Computed values

1L-BN/1L-PtSSe was studied in r2SCAN+rVV10 with HSE06 band edges (remark: this method failed a lab check: barrier for holes), where its VBO (PtSSe relative to BN) equals 0.731 eV.